{"compound": "Ag2HgGeTeS3", "space_group": "Cm, no. 8", "method": "r2SCANh", "conventional cell volume (Z = 2) [Å³]": 398.6}
{"compound": "HfMo2O8", "space_group": "P-3m1", "method": "optB86b-vdW", "conventional cell volume [Å³]": 176.1, "number of atoms in the cell": 11}
{"compound": "Sb2AsS2", "space_group": "C2/m, no. 12", "method": "LDA", "conventional cell volume (20 atoms) [Å³]": 457.6}
{"compound": "Mg4Hf3V2N9", "space_group": "C2/m", "method": "r²SCAN", "conventional cell volume (Z = 2) [Å³]": 377.6}
{"compound": "DyCuPb", "space_group": "F-43m", "method": "PBEsol", "conventional cell volume (12 atoms) [Å³]": 274.5, "volume per atom [Å³]": 22.87}
{"compound": "Zr3Se", "space_group": "Cmcm", "method": "MACE-MPA-0 (machine-learned potential)", "conventional cell volume [Å³]": 330.9, "number of atoms in the cell": 16}
{"compound": "LiGa2SbSe2", "space_group": "I-4m2, no. 119", "method": "r2SCAN+rVV10", "conventional cell volume (Z = 2) [Å³]": 298.0, "volume per atom [Å³]": 24.83}
{"compound": "Ni13Pt11", "space_group": "I4/mmm, no. 139", "method": "r²SCAN", "conventional cell volume [Å³]": 623.5, "number of atoms in the cell": 48, "volume per atom [Å³]": 12.99}
{"compound": "wurtzite indium(III) phosphide", "method": "r²SCAN", "conventional cell volume (Z = 2) [Å³]": 102.9}
{"compound": "CdPbSi2O7", "space_group": "C2, no. 5", "method": "SevenNet-0 (machine-learned potential)", "conventional cell volume [Å³]": 287.4, "number of atoms in the cell": 22}
{"compound": "Mg3H4O5", "space_group": "P-3m1, no. 164", "method": "LDA", "conventional cell volume (12 atoms) [Å³]": 92.90}
{"compound": "Al3PAsSb", "space_group": "Cm", "method": "SevenNet-0 (machine-learned potential)", "conventional cell volume (Z = 2) [Å³]": 291.1}
{"compound": "ZrWN2", "space_group": "R-3m", "method": "PBE", "conventional cell volume (hexagonal axes, Z = 3) [Å³]": 132.8}
{"compound": "TaIrAl", "space_group": "Imma", "method": "PET-OMat-S (machine-learned potential)", "conventional cell volume [Å³]": 186.1, "number of atoms in the cell": 12}
{"compound": "BaCu2Se2", "space_group": "I4/mmm, no. 139", "method": "CHGNet 0.3.0 (machine-learned potential)", "conventional cell volume [Å³]": 218.6, "number of atoms in the cell": 10}
{"compound": "KLiCdS2", "space_group": "P3m1, no. 156", "method": "TM", "conventional cell volume (5 atoms) [Å³]": 114.1}